{"compound": "BiGaZrO5", "space_group": "C2/c", "method": "r2SCAN shifted to the HSE06 gap", "lowest photon energy with direct absorption coefficient α_dir ≥ 1 μm⁻¹ [eV]": 3.73, "calculated E_onset − Eg [eV]": 0.61, "lowest photon energy with direct absorption coefficient α_dir ≥ 10 μm⁻¹ [eV]": 4.13, "coefficient of direct absorption for 589 nm light [per μm]": 0.00, "ideal PCE at 0.5 μm absorber thickness (direct transitions only) [%]": 0.9}
{"compound": "orthorhombic Rb4At3Br", "space_group": "Cmmm", "method": "r2SCAN shifted to the HSE06 gap with spin–orbit coupling", "lowest photon energy with direct absorption coefficient α_dir ≥ 1 μm⁻¹ [eV]": 3.27, "calculated E_onset − Eg [eV]": 0.07, "lowest photon energy with direct absorption coefficient α_dir ≥ 10 μm⁻¹ [eV]": 4.70, "coefficient of direct absorption for 589 nm light [per μm]": 0.00, "ideal PCE at 0.5 μm absorber thickness (direct transitions only) [%]": 2.4}
{"compound": "orthorhombic FrGeF5", "space_group": "Imma", "method": "r2SCAN shifted to the HSE06 gap", "lowest photon energy with direct absorption coefficient α_dir ≥ 1 μm⁻¹ [eV]": 8.37, "calculated E_onset − Eg [eV]": 0.63, "lowest photon energy with direct absorption coefficient α_dir ≥ 10 μm⁻¹ [eV]": 8.90, "coefficient of direct absorption for 589 nm light [per μm]": 0.00, "ideal PCE at 0.5 μm absorber thickness (direct transitions only) [%]": 0.0}
{"compound": "tetragonal NH4CsI2", "space_group": "I4_1/amd", "method": "r2SCAN+rVV10 shifted to the HSE06 gap", "lowest photon energy with direct absorption coefficient α_dir ≥ 1 μm⁻¹ [eV]": 4.76, "calculated E_onset − Eg [eV]": 0.02, "lowest photon energy with direct absorption coefficient α_dir ≥ 10 μm⁻¹ [eV]": 5.49, "coefficient of direct absorption for 589 nm light [per μm]": 0.00, "ideal PCE at 0.5 μm absorber thickness (direct transitions only) [%]": 0.0}
{"compound": "K2NaUBr6", "space_group": "P21/c", "method": "r2SCAN+U shifted to the HSE06 gap", "lowest photon energy with direct absorption coefficient α_dir ≥ 1 μm⁻¹ [eV]": 3.20, "calculated E_onset − Eg [eV]": 0.04, "lowest photon energy with direct absorption coefficient α_dir ≥ 10 μm⁻¹ [eV]": 3.35, "coefficient of direct absorption for 589 nm light [per μm]": 0.00, "ideal PCE at 0.5 μm absorber thickness (direct transitions only) [%]": 2.2}
{"compound": "monoclinic BiICl2", "space_group": "C2/m", "method": "r2SCAN+rVV10 shifted to the HSE06 gap", "lowest photon energy with direct absorption coefficient α_dir ≥ 1 μm⁻¹ [eV]": 3.50, "calculated E_onset − Eg [eV]": 0.15, "lowest photon energy with direct absorption coefficient α_dir ≥ 10 μm⁻¹ [eV]": 3.81, "coefficient of direct absorption for 589 nm light [per μm]": 0.00, "ideal PCE at 0.5 μm absorber thickness (direct transitions only) [%]": 1.3}
{"compound": "triclinic RbPH", "space_group": "P1", "method": "r2SCAN+rVV10 shifted to the HSE06 gap", "lowest photon energy with direct absorption coefficient α_dir ≥ 1 μm⁻¹ [eV]": 2.84, "calculated E_onset − Eg [eV]": 0.19, "lowest photon energy with direct absorption coefficient α_dir ≥ 10 μm⁻¹ [eV]": 3.57, "coefficient of direct absorption for 589 nm light [per μm]": 0.00, "ideal PCE at 0.5 μm absorber thickness (direct transitions only) [%]": 5.8}
{"compound": "monoclinic Na3SmDy2Se6", "space_group": "C2/m", "method": "r2SCAN+rVV10 shifted to the HSE06 gap", "remark": "4f levels left out", "lowest photon energy with direct absorption coefficient α_dir ≥ 1 μm⁻¹ [eV]": 3.49, "calculated E_onset − Eg [eV]": 0.91, "lowest photon energy with direct absorption coefficient α_dir ≥ 10 μm⁻¹ [eV]": 3.57, "coefficient of direct absorption for 589 nm light [per μm]": 0.00, "ideal PCE at 0.5 μm absorber thickness (direct transitions only) [%]": 1.0}
{"compound": "wurtz-kesterite Li2ZnSnS4", "method": "r2SCAN shifted to the HSE06 gap", "lowest photon energy with direct absorption coefficient α_dir ≥ 1 μm⁻¹ [eV]": 3.41, "calculated E_onset − Eg [eV]": 0.04, "lowest photon energy with direct absorption coefficient α_dir ≥ 10 μm⁻¹ [eV]": 3.86, "coefficient of direct absorption for 589 nm light [per μm]": 0.00, "ideal PCE at 0.5 μm absorber thickness (direct transitions only) [%]": 1.7}
{"compound": "orthorhombic Rb2NpF6", "space_group": "Cmcm", "method": "r2SCAN shifted to the HSE06 gap", "lowest photon energy with direct absorption coefficient α_dir ≥ 1 μm⁻¹ [eV]": 4.20, "calculated E_onset − Eg [eV]": 0.24, "lowest photon energy with direct absorption coefficient α_dir ≥ 10 μm⁻¹ [eV]": 6.98, "coefficient of direct absorption for 589 nm light [per μm]": 0.00, "ideal PCE at 0.5 μm absorber thickness (direct transitions only) [%]": 0.0}
{"compound": "KAuI2", "space_group": "R-3m", "method": "r2SCAN+rVV10 shifted to the HSE06 gap", "lowest photon energy with direct absorption coefficient α_dir ≥ 1 μm⁻¹ [eV]": 4.57, "calculated E_onset − Eg [eV]": 0.52, "lowest photon energy with direct absorption coefficient α_dir ≥ 10 μm⁻¹ [eV]": 5.05, "coefficient of direct absorption for 589 nm light [per μm]": 0.00, "ideal PCE at 0.5 μm absorber thickness (direct transitions only) [%]": 0.0}
{"compound": "monoclinic CH6N5NaO3", "space_group": "C2/c", "method": "r2SCAN+rVV10 shifted to the HSE06 gap", "lowest photon energy with direct absorption coefficient α_dir ≥ 1 μm⁻¹ [eV]": 5.04, "calculated E_onset − Eg [eV]": 0.03, "lowest photon energy with direct absorption coefficient α_dir ≥ 10 μm⁻¹ [eV]": 5.37, "coefficient of direct absorption for 589 nm light [per μm]": 0.00, "ideal PCE at 0.5 μm absorber thickness (direct transitions only) [%]": 0.0}
{"compound": "PbAlF5", "space_group": "I4/m", "method": "r2SCAN shifted to the HSE06 gap with spin–orbit coupling", "lowest photon energy with direct absorption coefficient α_dir ≥ 1 μm⁻¹ [eV]": 6.39, "calculated E_onset − Eg [eV]": 0.10, "lowest photon energy with direct absorption coefficient α_dir ≥ 10 μm⁻¹ [eV]": 6.55, "coefficient of direct absorption for 589 nm light [per μm]": 0.00, "ideal PCE at 0.5 μm absorber thickness (direct transitions only) [%]": 0.0}
{"compound": "monoclinic La3YSe6", "space_group": "P2_1/c", "method": "r2SCAN+rVV10 shifted to the HSE06 gap", "lowest photon energy with direct absorption coefficient α_dir ≥ 1 μm⁻¹ [eV]": 3.06, "calculated E_onset − Eg [eV]": 0.40, "lowest photon energy with direct absorption coefficient α_dir ≥ 10 μm⁻¹ [eV]": 3.32, "coefficient of direct absorption for 589 nm light [per μm]": 0.00, "ideal PCE at 0.5 μm absorber thickness (direct transitions only) [%]": 3.6}
{"compound": "monoclinic CaV2O4", "space_group": "P2_1/c", "method": "r2SCAN+U shifted to the HSE06 gap", "lowest photon energy with direct absorption coefficient α_dir ≥ 1 μm⁻¹ [eV]": 2.82, "calculated E_onset − Eg [eV]": 0.11, "lowest photon energy with direct absorption coefficient α_dir ≥ 10 μm⁻¹ [eV]": 3.04, "coefficient of direct absorption for 589 nm light [per μm]": 0.00, "ideal PCE at 0.5 μm absorber thickness (direct transitions only) [%]": 6.5}
{"compound": "orthorhombic RbZnIF2", "space_group": "Cmcm", "method": "r2SCAN+rVV10 shifted to the HSE06 gap", "lowest photon energy with direct absorption coefficient α_dir ≥ 1 μm⁻¹ [eV]": 4.52, "calculated E_onset − Eg [eV]": 0.18, "lowest photon energy with direct absorption coefficient α_dir ≥ 10 μm⁻¹ [eV]": 6.05, "coefficient of direct absorption for 589 nm light [per μm]": 0.00, "ideal PCE at 0.5 μm absorber thickness (direct transitions only) [%]": 0.0}
{"compound": "monoclinic CH4N8O4", "space_group": "Pc", "method": "r2SCAN+rVV10 shifted to the HSE06 gap", "lowest photon energy with direct absorption coefficient α_dir ≥ 1 μm⁻¹ [eV]": 4.17, "calculated E_onset − Eg [eV]": 0.06, "lowest photon energy with direct absorption coefficient α_dir ≥ 10 μm⁻¹ [eV]": 4.45, "coefficient of direct absorption for 589 nm light [per μm]": 0.00, "ideal PCE at 0.5 μm absorber thickness (direct transitions only) [%]": 0.0}
{"compound": "C24H42As2Cl2Pd", "space_group": "P-1", "method": "r2SCAN+rVV10 shifted to the HSE06 gap", "lowest photon energy with direct absorption coefficient α_dir ≥ 1 μm⁻¹ [eV]": 3.62, "calculated E_onset − Eg [eV]": 0.07, "lowest photon energy with direct absorption coefficient α_dir ≥ 10 μm⁻¹ [eV]": 3.67, "coefficient of direct absorption for 589 nm light [per μm]": 0.00, "ideal PCE at 0.5 μm absorber thickness (direct transitions only) [%]": 0.9}
{"compound": "TlBiCo2Cl8", "space_group": "R-3", "method": "r2SCAN+U+rVV10 shifted to the HSE06 gap", "lowest photon energy with direct absorption coefficient α_dir ≥ 1 μm⁻¹ [eV]": 4.01, "calculated E_onset − Eg [eV]": 0.05, "lowest photon energy with direct absorption coefficient α_dir ≥ 10 μm⁻¹ [eV]": 4.20, "coefficient of direct absorption for 589 nm light [per μm]": 0.00, "ideal PCE at 0.5 μm absorber thickness (direct transitions only) [%]": 0.0}
{"compound": "monoclinic Li2CoF5", "space_group": "C2/c", "method": "r2SCAN+U shifted to the HSE06 gap", "lowest photon energy with direct absorption coefficient α_dir ≥ 1 μm⁻¹ [eV]": 4.30, "calculated E_onset − Eg [eV]": 0.08, "lowest photon energy with direct absorption coefficient α_dir ≥ 10 μm⁻¹ [eV]": 5.02, "coefficient of direct absorption for 589 nm light [per μm]": 0.00, "ideal PCE at 0.5 μm absorber thickness (direct transitions only) [%]": 0.0}
{"compound": "monoclinic NaIn2NpCl6", "space_group": "C2/m", "method": "r2SCAN+rVV10 shifted to the HSE06 gap", "lowest photon energy with direct absorption coefficient α_dir ≥ 1 μm⁻¹ [eV]": 3.75, "calculated E_onset − Eg [eV]": 0.84, "lowest photon energy with direct absorption coefficient α_dir ≥ 10 μm⁻¹ [eV]": 4.93, "coefficient of direct absorption for 589 nm light [per μm]": 0.00, "ideal PCE at 0.5 μm absorber thickness (direct transitions only) [%]": 1.1}
{"compound": "C12H14Cl2N2", "space_group": "Pnnm", "method": "r2SCAN+rVV10 shifted to the HSE06 gap", "lowest photon energy with direct absorption coefficient α_dir ≥ 1 μm⁻¹ [eV]": 2.94, "calculated E_onset − Eg [eV]": 0.02, "lowest photon energy with direct absorption coefficient α_dir ≥ 10 μm⁻¹ [eV]": 3.05, "coefficient of direct absorption for 589 nm light [per μm]": 0.00, "ideal PCE at 0.5 μm absorber thickness (direct transitions only) [%]": 4.1}
{"compound": "monoclinic TlSnBrF2", "space_group": "P2_1/m", "method": "r2SCAN+rVV10 shifted to the HSE06 gap", "lowest photon energy with direct absorption coefficient α_dir ≥ 1 μm⁻¹ [eV]": 3.62, "calculated E_onset − Eg [eV]": 0.18, "lowest photon energy with direct absorption coefficient α_dir ≥ 10 μm⁻¹ [eV]": 4.19, "coefficient of direct absorption for 589 nm light [per μm]": 0.00, "ideal PCE at 0.5 μm absorber thickness (direct transitions only) [%]": 0.8}
{"compound": "trigonal CsScGe2Br8", "space_group": "P-3", "method": "r2SCAN+rVV10 shifted to the HSE06 gap", "lowest photon energy with direct absorption coefficient α_dir ≥ 1 μm⁻¹ [eV]": 3.59, "calculated E_onset − Eg [eV]": 0.14, "lowest photon energy with direct absorption coefficient α_dir ≥ 10 μm⁻¹ [eV]": 3.66, "coefficient of direct absorption for 589 nm light [per μm]": 0.00, "ideal PCE at 0.5 μm absorber thickness (direct transitions only) [%]": 0.9}